First-principles data

## L12 ScIr3 in Pm-3m, #221
DFT-PBE results
unit-cell volume (4 atoms): 61.28 Å³

## Ti2GaSb3 in P-4m2, #115
DFT (r2SCAN) results
unit-cell volume: 121.7 Å³
number of formula units Z: 1

## PdAu2In2 in P-3m1
DFT (r2SCAN) results
unit-cell volume (5 atoms): 102.8 Å³

## V2CrFe in C2, #5
MACE-MPA-0 (machine-learned potential) results
unit-cell volume: 98.08 Å³
number of formula units Z: 2

## Cs2Sr2PAs in P4mm, #99
MACE-MPA-0 (machine-learned potential) results
unit-cell volume: 237.1 Å³
number of atoms in the cell: 6

## BaSrLa2N2Se2 in Pc
PET-OMat-S (machine-learned potential) results
unit-cell volume: 467.8 Å³
number of formula units Z: 2

## Ta7Sb in Im-3m, #229
DFT (r2SCAN) results
unit-cell volume (Z = 2): 291.2 Å³

## Ca2Y4Pt5Au in I4/mmm
DFT-PBEsol results
unit-cell volume: 502.6 Å³
number of atoms in the cell: 24
volume per atom: 20.94 Å³

## SrPtZnGe2 in I-4m2, #119
DFT (r2SCAN) results
unit-cell volume: 197.1 Å³
number of atoms in the cell: 10

## TiSnSSe3 in Cm, #8
rVV10 results
unit-cell volume (24 atoms): 585.9 Å³

## Cd5SeS4 in R3m, #160
r²SCAN+rVV10 results
unit-cell volume (hexagonal axes): 770.1 Å³
number of atoms in the cell: 30
volume per atom: 25.67 Å³

## Sc2Cd3Si in Pmc21, #26
DFT (r2SCAN) results
unit-cell volume: 248.0 Å³
number of formula units Z: 2
volume per atom: 20.67 Å³